DFT results

According to r2SCAN+rVV10, CdMnTe2 (Pmc21) has a M_tot per f.u. of 0.00 μ_B.

At the HSE06 hybrid DFT level, BeZnSi2P4 (I-4) shows a net magnetic moment of 0.00 μB per formula unit.

According to r2SCAN+U, Ba2Ti2F11 (P3221) has a magnetic moment of 1.00 μB/formula unit.

At the r2SCAN meta-GGA level, Li3Al2 (R-3m) shows a total spin moment of 0.00 μB/formula unit.

At the r2SCAN+rVV10 level, BaMg2Bi2 (P-3m1) shows a net moment of 0.00 μB/formula unit.

At the r2SCAN meta-GGA level, MnInCr4Se8 (F-43m) shows a total spin moment of 17.85 μB/formula unit.

At the r2SCAN0 level, Fe2(SeO3)3 (P63/m) (remark: in its own antiferromagnetic order) shows a magnetic moment of 0.00 μB/formula unit.

At the DFT (PBEsol) level, ThNi5P2 (Immm) shows a magnetic moment per formula unit of 0.00 μB.

According to HSE06+D3, KAuTe (P63/mmc) has a total magnetic moment of 0.00 μB/formula unit.

At the r2SCAN+U level, Na3CoF7 (Cm) shows a magnetic moment per formula unit of 1.00 μB.

At the HSEsol level, CdIn4I6 (P4/mnc) shows a net magnetic moment of 0.00 μB per formula unit.

At the MN15-L level, Fe3CoSi4 (R3) shows a magnetic moment of 3.70 μB/formula unit.

According to DFT-LDA, LiAlI4 (P-42c) has a magnetic moment per formula unit of 0.00 μB.

According to r2SCAN meta-GGA, CoNi (P4/nmm) has a net moment per formula unit of 2.55 μB.

According to DFT (PBE), La2Tl (P63/mmc) has a total spin moment per formula unit of 0.3 μB.

According to r2SCAN+U, Mn6AuAs7O24 (P21/m) has a net moment of 0.00 μB/formula unit.

According to r2SCAN meta-GGA, Ti3TaC2N2 (R-3m) has a net moment of 0.00 μB/formula unit.

At the PBEsol+SOC level, FePd3 (I4/mmm) shows a total magnetic moment of 3.99 μB per formula unit.

According to r2SCANh, Ba4Ce2In2O11 (Pm) has a net moment of 0.00 μB/formula unit.

According to DFT (PBEsol), YCoSi2 (Cmcm) has a total spin moment of 0.00 μB per formula unit.

According to r2SCAN meta-GGA, Hf2TlC MAX phase has a net moment of 0.00 μB/formula unit.

According to LDA (VWN), CrRePt6 (P4/mmm) (remark: another spin order may be lower) has a total spin moment of 3.97 μB per formula unit.

At the r2SCAN+rVV10 level, MgCuSn (Pnma) shows a magnetic moment of 0.00 μB per formula unit.

At the r2SCAN meta-GGA level, MnAlGe (I4/mmm) shows a total spin moment of 0.00 μB/formula unit.

At the HSE06 hybrid DFT level, NaDyW2O8 (P2/c) (remark: 4f moments left out) shows a total magnetic moment per formula unit of 0.00 μB.

According to M05-2X, TlNiRhCl6 (P-31m) (remark: another spin order may be lower) has a magnetic moment of 2.00 μB/formula unit.

At the r2SCAN+rVV10 level, PdGaS3 (P2/m) shows a magnetic moment per formula unit of 0.00 μB.

At the r2SCAN meta-GGA level, In2VO4(AsO4) (Pmc21) shows a total spin moment of 0.00 μB per formula unit.

At the r2SCAN meta-GGA level, KAuSn (P63/mmc) shows a net moment per formula unit of 0.00 μB.

At the HSE06 hybrid DFT level, LiCdO (R-3m) shows a magnetic moment of 0.00 μB per formula unit.

At the r2SCAN meta-GGA level, Ta3Co3C (Fd-3m) (remark: the magnetic order is undecided) shows a magnetic moment of 4.29 μB per formula unit.

According to DFT (PBE), FeTeI7 (R3m) has a total magnetic moment of 0.00 μB/formula unit.